Simulation summary

Cu4ScTiZr6 (I4mm, No. 107) by SOGGA -> unit cell volume 433.2 Å³, number of atoms in the cell 24
ordered Mg0.25Cd0.75S (Pm-3m, No. 221) by r2SCAN -> unit cell volume (8 atoms) 158.3 Å³, volume per atom 19.78 Å³
Pt2ScSn (P4/mmm, No. 123) by HSE06 -> cell volume (Z = 1) 71.02 Å³
AsBiCa2K2 (P4mm, No. 99) by PBEsol -> cell volume V 216.2 Å³, number of atoms in the cell 6
HfMo4O16Zr (C2/m, No. 12) by PET-MAD-S 1.6+D3(BJ) (machine-learned potential) -> unit cell volume 642.2 Å³, number of atoms in the cell 44
In4AlAsBi4 (R3m) by SOGGA -> cell volume (hexagonal axes) 1029 Å³, number of formula units Z 3
Al2Mo3Nb3 (Pmm2, No. 25) by MACE-MPA-0 (machine-learned potential) -> cell volume V (8 atoms) 131.5 Å³, volume per atom 16.44 Å³
O3ScTi (R-3, No. 148) by r²SCAN+U -> unit-cell volume (hexagonal axes) 336.3 Å³, number of atoms in the cell 30
AgAlLi (P3m1, No. 156) by r2SCAN -> volume of the conventional unit cell (6 atoms) 92.70 Å³
AlAs4B2Ga (Cm, No. 8) by r2SCAN -> volume of the unit cell 286.7 Å³, number of formula units Z 2, volume per atom 17.92 Å³
AgAuCl6Cs2 (P-1, No. 2) by r²SCAN+rVV10 -> unit cell volume (Z = 2) 564.4 Å³
FeK2O6Se2 (R-3m, No. 166) by MACE-MPA-0 (machine-learned potential) -> cell volume V (hexagonal axes, Z = 3) 536.3 Å³, volume per atom 16.25 Å³